| Formula | Symmetry | Theory | Calculated energy gap [eV] |
|---|---|---|---|
| HgPuBr6 | C2/m | HSE | 1.50 |
| intermetallic Co2RhAl3 | P4/mmm | r²SCAN | 0.00 |